Calculated properties

r2SCAN with HSE06 band edges run on hexagonal K₂HfH₆ [P6̄2m, No. 189], V_{K}, μ_i fixed by the host's decomposition phases (remark: further charges may be stable) finished: defect formation energy at the valence band maximum (q = 0) = 2.99 eV, defect formation energy at the valence band maximum (q = -1) = 4.41 eV
r2SCAN with HSE06 band edges run on Sr2GeO4 [Pna21], O vacancy, site 4a at 0.25 0.51 0.36, in the growth that favours it most (remark: further charges may be stable) finished: defect formation energy at the valence band maximum (q = +2) = -5.26 eV, defect formation energy at the valence band maximum (q = +1) = -1.68 eV, defect formation energy at the valence band maximum (q = 0) = 0.58 eV
r2SCAN meta-GGA run on trigonal TiMo₃Ga₂C₂ [P3m1, No. 156] finished: elastic tensor component C11 = 319 GPa, elastic tensor component C12 = 95.9 GPa, elastic tensor component C13 = 151 GPa, elastic tensor component C33 = 307 GPa, elastic tensor component C44 = 143 GPa, elastic tensor component C14 = -2.9 GPa
MACE-MPA-0 (machine-learned potential) run on Pd2InAl [P4/mmm] finished: lowest q = 0 optical phonon frequency ν_opt (minus sign if imaginary) = 74.65 1/cm
HSE06 hybrid DFT run on monoclinic Rb₂NiAuO₄ [Cm, No. 8] finished: largest magnitude of the magnetisation integrated over one Ni-centred atomic sphere = 0.82 μ_B
r2SCAN meta-GGA run on tetragonal Ba₂PdPt₃Al₄ [P4̄m2, No. 115] finished: plasma energy = 4.30 eV, root-mean-square Fermi velocity = 5.39 ×10⁵ m/s, resistivity–mean free path product (ρλ) = 14.8 ×10⁻¹⁶ Ω m², smallest principal plasma frequency = 2.91 eV, max. plasma freq. = 4.85 eV, resistivity × MFP along the best axis = 11.3 ×10⁻¹⁶ Ω m²
r2SCAN+U and HSE06 run on monoclinic Ca₃Co₂O₆ [C2/c, No. 15] finished: highest polar LO phonon frequency = 672 1/cm
DFT-LDA run on cubic Sr₆SnS₈ [Fm3̄m, No. 225] finished: conduction-band effective mass = 0.35 m_e
r2SCAN meta-GGA run on monoclinic K₃Am(PO₄)₂ [P2₁/m, No. 11] finished: distance to the convex hull = 0.0 meV/atom, cohesive energy = 5.15 eV per atom, ρ_calc = 4.57 g/cm3, spin-orbit-corrected formation energy per atom = -2.711 eV per atom
HSE06+D3(BJ) run on monoclinic Hf₃S₄Te₂ [C2/m, No. 12], (100) in-plane biaxial strain of +2% finished: calculated electronic band gap = 0.00 eV
r2SCAN+rVV10 run on orthorhombic Ca₁₁AlBi₉ [Iba2, No. 45] finished: shortest Al–Bi bond length = 2.82 angstrom, Bi–Bi nearest-neighbor distance = 3.03 angstrom, shortest Ca–Bi bond length = 3.08 angstrom
r2SCAN meta-GGA run on Sc2Rh5GaB2 [P4/mbm] finished: scandium electric field gradient (V_zz) = -1.95 ×10²¹ V/m², η_Q(Sc) = 0.30, magnitude of e²qQ/h at the Sc site = 10.3 MHz, highest-frequency Sc NQR line = 2.20 MHz, gallium electric field gradient (V_zz) = 5.39 ×10²¹ V/m², η_Q(Ga) = 0.00
r2SCAN+U run on triclinic AgCrF₆ [P1̄, No. 2], at 300 kelvin finished: median velocity of phonons carrying heat along the best-conducting direction = 2.2 km s⁻¹, median relaxation time τ of the heat carriers in the direction of maximum thermal conductivity = 5.8 ps
r2SCAN with spin–orbit coupling run on 6-manganese tetraphosphide [P1̄, No. 2] (remark: The undoped crystal's own electrons and holes change the coefficient by 10 μV/K or more up to 10¹⁸ per cm³ at 600 K and up to 10¹⁹ at 900 K, and the second set's often at heavier doping and lower temperature too. Those values hang on the gap, and on giving electrons and holes the same relaxation time. r2SCAN usually makes a gap too narrow) finished: undoped electrical conductivity over relaxation time along the best-conducting direction at 600 K = 0.014 ×10¹⁸ per Ω m s, undoped electrical conductivity over relaxation time along the best-conducting direction at 900 K = 0.21 ×10¹⁸ per Ω m s, undoped σ/τ along the second-best conducting axis at 600 K = 0.010 ×10¹⁸ per Ω m s, undoped σ/τ along the second-best conducting axis at 900 K = 0.16 ×10¹⁸ per Ω m s
r2SCAN meta-GGA run on rock-salt sodium fluoride, Schottky defect finished: formation energy for well-separated, fully charged defects = 3.05 eV
r2SCAN meta-GGA run on rhombohedral LaYScAlO₆ [R3, No. 146], -0.5% [112̄0] uniaxial strain (remark: doubtful) finished: conduction-band effective mass = 3.49 m_e